SrHfTe₃ (space group Pnma) | r2SCAN+rVV10 | strontium electric field gradient (Vzz) 0.44 ×10²¹ V/m² | Sr quadrupolar asymmetry parameter ηQ 0.91 | magnitude of e²qQ/h at the Sr site 3.22 MHz | highest zero-field quadrupole resonance frequency of the Sr nuclei 0.499 MHz | hafnium electric field gradient (Vzz) -8.29 ×10²¹ V/m²
La₂SnN (space group Cccm) | r2SCAN+rVV10 | ρλ along the worst axis 71.3 ×10⁻¹⁶ Ω m²
AcAg₂BS₄ (space group I222), -3.6% [100] uniaxial strain, lateral dimensions fixed | PET-OMat-S (machine-learned potential) | wavenumber of the lowest-lying optical phonon at the Brillouin zone centre (negative if imaginary) 34.32 cm-1
I-42d CuPN2(101) on P42/mnm GeO2(100) | r2SCAN+rVV10 | work of separation W_sep 1.16 J m-2 | minimum distance across the interface d_min 1.87 Å | interfacial dipole -1.37 eV
delafossite silver indium oxide (space group R3̄m), Al-on-Ag substitution, 1/16 substitution | r2SCAN+D3(BJ) (remark: doubtful) | calculated HOMO-LUMO gap 0.106 eV
ZnGaAsS (space group R3m) | AMSET without the carriers' screening of phonons (r2SCAN's bands fitted to HSE06's, with spin-orbit coupling) | hole mobility at 600 K (AMSET) 57 cm²/(V s) | AMSET power factor S²σ at optimal hole doping at 600 K 13.0 μW/(cm K²) | S (AMSET, p = 10¹⁹ cm⁻³, T = 600 K) 308 μV/K | p-type zT_max at 600 K for an assumed κ_lat 0.43 | AMSET hole mobility along the second-best axis at 600 K 82 cm²/(V s) | polar optical phonon scattering rate of holes in the pure crystal at 600 K 70.3 per ps
Sc₂Ga₃Al (space group Fmmm) | r²SCAN | spectral position of the reflectivity minimum 560 nm | R_min at the reflectivity dip 50 %
CuBe₄ (space group I4/m) | r²SCAN | formation energy per atom -0.05 eV/atom
Mo2ReSnS8 (space group Amm2) | HSE06+D3(BJ) (remark: doubtful: it includes the strain energy of another functional's geometry) | formation energy per atom -0.57 eV/atom
Bi₂O₂S (011) [Pnnm] on top of BaTiO₃ (100) [P4mm] | r2SCAN+rVV10 with HSE06 band edges | valence band lineup (Bi₂O₂S measured from BaTiO₃) 1.05 eV
K₂Zn₃O₄ (space group C2/c) | r²SCAN | effective mass of holes in the b direction 2.2 mₑ | hole effective mass at 6° from the c* axis 2.8 mₑ | hole eff. mass (6° from a) 3.2 mₑ
CdZnTe₂ (100) [P4̄m2] [zincblende (110)] on top of MgB₇ (011) [Imma] | r2SCAN+rVV10 with HSE06 band edges | valence band lineup (CdZnTe₂ measured from MgB₇) -0.201 eV | conduction band lineup (CdZnTe₂ measured from MgB₇) -0.824 eV